First-principles data

We ran BEEF-vdW on Au4Ga [I-42m] and found that its volume of the unit cell (Z = 2) is 201.5 Å³.
We ran r2SCAN+rVV10 on SiB5CP5 [P3m1] and found that its unit-cell volume is 137.8 Å³ and its number of formula units Z is 1.
When K4SiGeP4 [I222] is calculated with HSE06, the cell volume is 559.1 Å³, the number of atoms in the cell is 20 and the volume per atom is 27.96 Å³.
When KMnFeF6 [Pmmm] is calculated with r2SCAN+rVV10, the volume of the unit cell is 129.3 Å³ and the number of atoms in the cell is 9.
When InAlPAs [Pm] is calculated with r2SCAN, the unit cell volume is 290.1 Å³ and the number of formula units Z is 3.
When Sn5BiSe6 [C2/m] is calculated with PET-OMat-S (machine-learned potential), the unit cell volume is 675.0 Å³, the number of atoms in the cell is 24 and the volume per atom is 28.12 Å³.
When Pb2TiO5 [Aea2] is calculated with r2SCAN+rVV10, the volume of the conventional unit cell (32 atoms) is 432.3 Å³ and the volume per atom is 13.51 Å³.
When InGa2BN4 [P3m1] is calculated with GFN1-xTB (tight binding), the conventional cell volume is 94.98 Å³ and the number of formula units Z is 1.